orthorhombic NaMnO2 (Pnma) was studied in r2SCAN+U, where its volume of the unit cell (16 atoms) equals 176.8 Å³ and its volume per atom equals 11.05 Å³.

tetragonal Nb5Cu2 (I4/mmm) was studied in MACE-MPA-0 (machine-learned potential), where its volume of the unit cell (Z = 2) equals 232.6 Å³ and its volume per atom equals 16.62 Å³.